Computed values

rhombohedral KY₄Th₃As₆Te₂ [R3̄m, No. 166]
functional: r²SCAN
unit cell volume (hexagonal axes, 48 atoms): 1344 Å³
volume per atom: 28.01 Å³

Ga4Sb3Bi [Pmm2]
functional: LDA
unit cell volume (Z = 1): 227.7 Å³

monoclinic Si₂GeC [C2/m, No. 12]
functional: LDA
unit cell volume: 236.5 Å³
number of atoms in the cell: 16

rhombohedral PtAs₂O₂ [R3̄m, No. 166]
functional: rev-vdW-DF2
unit cell volume (hexagonal axes): 246.7 Å³
number of formula units Z: 3
volume per atom: 16.45 Å³

hexagonal Ga₂TeSe [P6̄m2, No. 187]
functional: PBE+D3(BJ)
unit cell volume: 217.8 Å³
number of formula units Z: 2

BaBi2O6 [P-31m]
functional: r2SCAN+rVV10
unit cell volume: 155.3 Å³
number of atoms in the cell: 9

orthorhombic TaAu [Pmma, No. 51]
functional: r²SCAN
unit cell volume: 68.99 Å³
number of formula units Z: 2

CoPd2PtNi4 [P4/mmm]
functional: GGA-PBEsol
unit cell volume: 97.34 Å³
number of formula units Z: 1
volume per atom: 12.17 Å³

trigonal LiAgCu [P3m1, No. 156]
functional: GGA-PBEsol
unit cell volume (3 atoms): 42.45 Å³

BiGa2Se4 [P4/nnc]
functional: r2SCAN+rVV10
unit cell volume (28 atoms): 754.0 Å³

tetragonal LaPd₆Te₂ [I4mm, No. 107]
functional: r²SCAN
unit cell volume: 366.8 Å³
number of atoms in the cell: 18

zircon-type lutetium orthovanadate
functional: r²SCAN
unit cell volume (24 atoms): 306.0 Å³

Li2Mg2InGaO6 [C2]
functional: SevenNet-l3i5 (machine-learned potential)
unit cell volume (24 atoms): 237.0 Å³

cubic AuGa₂ [Fm3̄m, No. 225]
functional: revPBE
unit cell volume: 247.9 Å³
number of atoms in the cell: 12
volume per atom: 20.66 Å³

monoclinic LuAlSi₂O₇ [C2, No. 5]
functional: AM05
unit cell volume (22 atoms): 239.4 Å³

tetragonal Cs₃Au₂Br [P4/mmm, No. 123]
functional: r²SCAN
unit cell volume (Z = 1): 238.6 Å³
volume per atom: 39.76 Å³

monoclinic Rh₃PtCu₄ [P2/m, No. 10]
functional: r²SCAN
unit cell volume: 103.9 Å³
number of atoms in the cell: 8

Cu2ZnSiO4 [C2/m]
functional: r²SCAN
unit cell volume (Z = 2): 166.3 Å³

kagome-staircase nickel orthovanadate
functional: PBEsol, at 300 K with vibrations, on the crystal relaxed again in that
unit cell volume (52 atoms): 539.8 Å³
volume per atom: 10.38 Å³

Sr2AsF [R-3m]
functional: SevenNet-l3i5 (machine-learned potential)
unit cell volume (hexagonal axes, Z = 3): 322.2 Å³
volume per atom: 26.85 Å³

trigonal AgCu [P3m1, No. 156]
functional: GGA-PBEsol
unit cell volume (4 atoms): 57.07 Å³

monoclinic In₂GaAlP₃Sb [Cm, No. 8]
functional: PET-OMAD-S (machine-learned potential)
unit cell volume: 395.5 Å³
number of formula units Z: 2
volume per atom: 24.72 Å³

monoclinic barium tellurite (BaTeO₃) [P2₁/m, No. 11]
functional: B3LYP
unit cell volume (10 atoms): 198.3 Å³

monoclinic V₄GeSi₇ [C2, No. 5]
functional: GGA-PBEsol
unit cell volume: 304.3 Å³
number of formula units Z: 2

rhombohedral Ti₄Nb₅Cu [R3̄m, No. 166]
functional: r²SCAN
unit cell volume (hexagonal axes): 506.4 Å³
number of formula units Z: 3

Pt4ZrSTe9 [Cm]
functional: r2SCAN+rVV10
unit cell volume: 773.4 Å³
number of formula units Z: 2
volume per atom: 25.78 Å³

trigonal Zn₃MnS₄ [P3m1, No. 156]
functional: r²SCAN
unit cell volume: 320.3 Å³
number of atoms in the cell: 16

NaNb3O8 [P21/m]
functional: r2SCANh
unit cell volume (24 atoms): 362.2 Å³

trigonal AlBN₂ [P3̄m1, No. 164]
functional: PBE+D3(BJ)
unit cell volume (8 atoms): 97.90 Å³

orthorhombic KRbF₄ [Cmmm, No. 65]
functional: vdW-DF-cx
unit cell volume: 211.9 Å³
number of formula units Z: 2
volume per atom: 17.66 Å³

monoclinic LiScTe₄ [P2₁/c, No. 14]
functional: PET-OMAD-S (machine-learned potential)
unit cell volume (Z = 2): 335.3 Å³

cubic HfFeIrIn [F4̄3m, No. 216]
functional: vdW-DF
unit cell volume: 270.8 Å³
number of formula units Z: 4
volume per atom: 16.92 Å³